La2YP2 (P4/mbm) by r2SCAN+rVV10 => average atomic basin volume of lanthanum from Bader analysis 23.2 Å³, average atomic basin volume of yttrium from Bader analysis 23.4 Å³, average atomic basin volume of phosphorus from Bader analysis 28.8 Å³
BaCaAuZn (Amm2) by r2SCAN => average atomic basin volume of barium from Bader analysis 31.9 Å³, average atomic basin volume of calcium from Bader analysis 18.3 Å³, average atomic basin volume of gold from Bader analysis 41.0 Å³, average atomic basin volume of zinc from Bader analysis 31.1 Å³
Cs2KPaS4 (P2/m) by r2SCAN+rVV10 => average atomic basin volume of cesium from Bader analysis 38.6 Å³, average atomic basin volume of potassium from Bader analysis 20.5 Å³, average atomic basin volume of protactinium from Bader analysis 19.5 Å³, average atomic basin volume of sulfur from Bader analysis 34.4 Å³
LaZnGe (P63/mmc) by r2SCAN => average atomic basin volume of lanthanum from Bader analysis 23.4 Å³, average atomic basin volume of zinc from Bader analysis 18.8 Å³, average atomic basin volume of germanium from Bader analysis 27.3 Å³
ordered RbTe0.5S0.5 (Pnma) by r2SCAN+rVV10 => average atomic basin volume of rubidium from Bader analysis 29.2 Å³, average atomic basin volume of tellurium from Bader analysis 50.1 Å³, average atomic basin volume of sulfur from Bader analysis 33.7 Å³
Mn2Nb3VO12 (Pc) by r2SCAN+U => average atomic basin volume of manganese from Bader analysis 9.6 Å³, average atomic basin volume of niobium from Bader analysis 9.3 Å³, average atomic basin volume of vanadium from Bader analysis 6.5 Å³, average atomic basin volume of oxygen from Bader analysis 12.6 Å³
Hg3ZrSe2Cl6 (P21/c) by r2SCAN+rVV10 => average atomic basin volume of mercury from Bader analysis 24.4 Å³, average atomic basin volume of zirconium from Bader analysis 11.7 Å³, average atomic basin volume of selenium from Bader analysis 27.8 Å³, average atomic basin volume of chlorine from Bader analysis 29.9 Å³
Ca3Rh2Pd2As4 (P-3m1) by r2SCAN => average atomic basin volume of calcium from Bader analysis 13.8 Å³, average atomic basin volume of rhodium from Bader analysis 20.9 Å³, average atomic basin volume of palladium from Bader analysis 23.3 Å³, average atomic basin volume of arsenic from Bader analysis 24.2 Å³